rhombohedral Ti2W2C3 (R-3m) by r2SCAN meta-GGA => density of states within about 0.2 eV of the Fermi level 0.491 states/eV per atom
hexagonal Dy3BeCrS7 (P63) by r2SCAN meta-GGA (remark: 4f levels left out) => energy above hull 43 meV/atom, density 5.40 g/cm³, net moment without 4f moments 0.00 μB per formula unit
rhombohedral BeAl2Ta2O9 (R-3c) by r2SCAN meta-GGA => volume 9.6 Å³ per atom
monoclinic Y2O2(SO4) (yttrium oxysulfate) (C2/c), (310) surface, O termination above 4 O by r2SCAN meta-GGA => surface energy 0.74 J/m²
ZnMn3N2 (P63/mmc) by r2SCAN meta-GGA (remark: metallic, and in good metals electrons carry most of the heat) => bulk over shear modulus 1.32, longitudinal sound speed 6.05 km/s, transverse sound speed 3.71 km/s, mean sound speed 4.09 km/s, Debye temperature 548 K, minimum lattice thermal conductivity 1.5 W/(m K)
PbAl12O19 (P63/mmc) by r2SCAN meta-GGA (remark: has imaginary modes; without LO-TO splitting) => highest zone-center phonon frequency 882 cm⁻¹
tetragonal Ta4CN (I-4m2) by DFT (PBEsol) => formation energy -0.69 eV per atom
tetragonal ordered Sr0.25Ca0.75RuP (I4mm) by HSE06 hybrid DFT => volume 22.1 Å³ per atom